According to r2SCAN+rVV10 with HSE06 band edges, a Se substitutional on S in orthorhombic PdS₂ (Pbca) (growth conditions giving the lowest defect formation energy) has a defect formation energy at the valence band maximum (q = 0) of 0.09 eV.
At the r²SCAN level, tetragonal Ag3 Ti1 (P4/nmm) shows a plasma frequency of 5.25 eV, a root-mean-square Fermi velocity of 7.59 ×10⁵ m/s, a figure of merit ρ0λ of 14.7 ×10⁻¹⁶ Ω m², a minimum plasma frequency of 4.59 eV, a max. plasma freq. of 5.55 eV and a ρ × λ (best axis) of 13.8 ×10⁻¹⁶ Ω m².
At the r²SCAN level, Ag2TeO5 (Cc) shows a closest Te–O contact distance of 1.88 angstrom and a closest Ag–O contact distance of 2.02 angstrom.
According to rVV10, Ga2Se2Te (R-3m) (+1% biaxial strain in the (0001) plane, other dimensions held) has a lowest optical phonon frequency at Γ (imaginary shown as negative) of -53.25 cm^-1.